| crystal | space group | case | theory | result |
|---|---|---|---|---|
| PbBe3TeSSe2 | Cm | - | HSEsol | calculated VBM–CBM gap 1.92 eV |
| InS(010)/MgTe(10-10) heterostructure | - | - | r²SCAN+rVV10 with HSE06 band edges | valence band discontinuity ΔE<sub>v</sub> (positive if higher in InS) -0.465 eV; conduction band discontinuity ΔE<sub>c</sub> (positive if higher in InS) -1.69 eV |
| C10H11AuIN3 | P-1 | - | r²SCAN+rVV10 | V<sub>zz</sub> at the I nucleus 53.1 ×10²¹ V/m²; (V<sub>xx</sub> − V<sub>yy</sub>)/V<sub>zz</sub> at the I site 0.10; magnitude of C<sub>Q</sub>(I) 883 MHz; position of the highest-frequency peak in the iodine NQR spectrum 264 MHz |
| FeAsTe | P21 | - | r2SCAN | m*<sub>h</sub>,b 1.9 m₀; m<sub>h</sub> at 6° to [100] 2.8 m₀; hole effective mass at 6° from the normal to the ab plane 6.2 m₀ |
| Cs<sub>2</sub>LiNp<sub>3</sub>O<sub>12</sub> | R-3m, #166 | - | r²SCAN shifted to the HSE06 gap | calculated absorption onset relative to the band gap 0.50 eV; direct absorption onset at α = 10 μm⁻¹ 3.31 eV; direct absorption coefficient at 589 nm 0.00 per μm; photovoltaic efficiency limit of a 0.5 μm film from direct optical transitions 3.3 % |
| NaAuGe | Imm2, #44 | - | r2SCAN | B<sub>0</sub> 61 GPa |
| LiTlBr2Cl2 | P21/m | 2 + 2 superlattice | rev-vdW-DF2 | directionally averaged hole effective mass (harmonic mean) 1.023 m₀; G<sub>VRH</sub> 8.87 GPa; modulus of elasticity (Hill average) 22.77 GPa; Poisson's ratio ν<sub>H</sub> in the Hill approximation 0.283 |
| Sr2MnAs2 | Ibam | - | r2SCAN | mean-field transition temperature T<sub>MF</sub> 783 K; T<sub>CW</sub> -849 K |
| Fe<sub>2</sub>O<sub>2</sub>(TeO<sub>3</sub>) | P2<sub>1</sub>/c, #14 | (100) slab, terminated by O over Te | r²SCAN+U | out-of-plane displacement of outer oxygen atoms (positive away from the slab centre) -0.07 angstrom |
| Ca<sub>3</sub>MnBr<sub>2</sub>Cl<sub>6</sub> | C2/m, #12 | - | r²SCAN+U+rVV10 | V<sub>zz</sub> at the Mn nucleus -1.88 ×10²¹ V/m²; (V<sub>xx</sub> − V<sub>yy</sub>)/V<sub>zz</sub> at the Mn site 0.61; magnitude of C<sub>Q</sub>(Mn) 15.0 MHz; position of the highest-frequency peak in the manganese NQR spectrum 4.22 MHz; V<sub>zz</sub> at the Br nucleus 9.10 ×10²¹ V/m²; (V<sub>xx</sub> − V<sub>yy</sub>)/V<sub>zz</sub> at the Br site 0.96 |
| CaSnWO<sub>6</sub> | P-31c, #163 | - | r2SCAN | B<sub>0</sub> 106 GPa |
| CaZnOSe | P6<sub>3</sub>mc, #186 | - | r2SCAN | elastic modulus c<sub>11</sub> 126 GPa; elastic modulus c<sub>12</sub> 53.3 GPa; elastic modulus c<sub>13</sub> 42.7 GPa; elastic modulus c<sub>33</sub> 97.3 GPa; elastic modulus c<sub>44</sub> 30.8 GPa |